DFT results

Q: What does r2SCAN give for Dy2MoO5 (P2/m) (remark: 4f moments left out)?
A: The net magnetic moment is 0.0 μB per atom.

Q: What does LDA give for Co4Cu3Al (Cm)?
A: The density of states within about 0.2 eV of the Fermi level is 1.063 states/eV per atom, the spin polarisation near the Fermi level is -54.55 % and the largest spin moment on one atom is 1.367 μB.

Task: estimate the MACE-MPA-0 (machine-learned potential) result for Hf3TaO (Pm-3m).
Answer: lowest optical phonon at the zone centre (negative if imaginary) 106.4 cm⁻¹

Q: What does r²SCAN+rVV10 give for BaLaCuSe3 (Pnma)?
A: The vibrational free energy (50 K) is 21 meV/atom, the vibrational free energy (100 K) is 15 meV/atom, the vibrational free energy (200 K) is -11 meV/atom, the vibrational free energy (298 K) is -49 meV/atom, the vibrational free energy (600 K) is -209 meV/atom and the vibrational free energy (1000 K) is -480 meV/atom.

Q: What does HSE06 give for cubic Sr2ZnMoO6?
A: The electronic permittivity is 4.44, the refractive index is 2.11, the birefringence is 0.000, the reflectance below the gap is 0.127 and the electronic polarisability is 15.9 Å³ per formula unit.

Task: estimate the r²SCAN+D3(BJ) result for V2SnPt2Se10 (Cm).
Answer: density of states within about 0.4 eV of the Fermi level 0.367 states/eV per atom, spin polarisation near the Fermi level 49.00 % and largest spin moment on one atom 1.514 μB

Task: estimate the r²SCAN + spin-orbit coupling result for 2H-molybdenum disulfide (P63/mmc).
Answer: valence spin splitting 0.00 meV, valence spin splitting coefficient α 0.00 eV Å, conduction spin splitting 0.00 meV and conduction spin splitting coefficient α 0.00 eV Å

Q: What does r2SCAN give for RbSrIrH6 (F-43m)?
A: The volume is 14 Å³ per atom.

Q: What does r²SCAN+rVV10 with HSE06 band edges give for a Mg antisite on the K site in ordered KMgAs0.5P0.5 (P4mm) (1b lattice site, (x, y, z) = (0.5, 0.5, 0.28), growth limit where this defect forms most easily)?
A: The formation energy with Fermi level at valence band top (charge +1) is -0.14 eV, the formation energy with Fermi level at valence band top (charge 0) is 1.37 eV and the formation energy with Fermi level at valence band top (charge -1) is 3.37 eV.

Task: estimate the r2SCAN result for SrHfO3 (Cmcm).
Answer: density 7.63 g/cm³
Experiment gives SrHfO3 (orthorhombic perovskite, Pnma) a density of 7.6 g/cm³.

Task: estimate the r2SCAN result for YNi2Al (Pmmn).
Answer: field gradient Vzz (Y) -7.05 ×10²¹ V/m², field gradient's asymmetry (Y) 0.46, field gradient Vzz (Ni) 4.57 ×10²¹ V/m², field gradient's asymmetry (Ni) 0.25, quadrupole coupling size (Ni) 17.9 MHz and highest NQR line (Ni) 9.04 MHz

Q: What does r2SCAN give for YAgZn10 (Pmmm)?
A: The width of hyperbolic range is 0.00 eV and the mean interband ε2 from 800 to 2500 nm is 38.

Q: What does r²SCAN+rVV10 give for Sb2B2N3P (R3m)?
A: The formation energy is 0.1 eV per atom.

Q: What does r²SCAN+U give for CeAl2PuO6 (C2)?
A: The magnetisation is 0.66 T.

Q: What does r2SCAN give for NiPt3Zn4 (I4/mmm)?
A: The permittivity at 633 nm (ε1) is -6.2 and the permittivity at 633 nm (ε2) is 15.

Task: estimate the r2SCAN result for a (321)-oriented surface of La4Si3 (I-43d).
Answer: surface energy 1.0 J/m²

Task: estimate the r2SCAN result for LaPdCd (P-62m).
Answer: shear modulus 24.3 GPa, Young's modulus 65.8 GPa, Poisson ratio 0.36, density 8.28 g/cm³, hydrostatic bulk modulus 76.0 GPa and universal anisotropy index 0.28

Q: What does r²SCAN+rVV10 give for LaY2Te3 (Immm)?
A: The states at the Fermi level is 0.60 per eV per atom.

Task: estimate the r²SCAN+rVV10 result for NaSCN·2H2O (P-1).
Answer: mean Bader basin volume (Na) 8.7 Å³, mean Bader basin volume (C) 11.3 Å³, mean Bader basin volume (O) 20.3 Å³, mean Bader basin volume (N) 21.5 Å³, mean Bader basin volume (H) 2.3 Å³ and mean Bader basin volume (S) 30.4 Å³

Task: estimate the HSE06 result for C11H14N4O5 (P-1).
Answer: theoretical least direct gap 4.39 eV and theoretical band gap with spin-orbit coupling 4.33 eV

Task: estimate the r2SCAN result for VNiP (Pnma).
Answer: percent change of axes for 1 percent of volume (a) 0.35, percent change of axes for 1 percent of volume (b) 0.39 and percent change of axes for 1 percent of volume (c) 0.27

Q: What does r2SCAN give for a (010)-oriented surface of kroehnkite Na2Cu(SO4)2·2H2O (terminated by H over O)?
A: The moment within spheres of topmost atoms (Cu) is 0.73 μB.

Task: estimate the r2SCAN result for a neutral vacant N site in Cs2B3ON3 (P321) (N-rich).
Answer: formation energy 7.0 eV

Q: What does LDA give for ZrTiZn (I4mm)?
A: The formation energy is -0.1 eV per atom.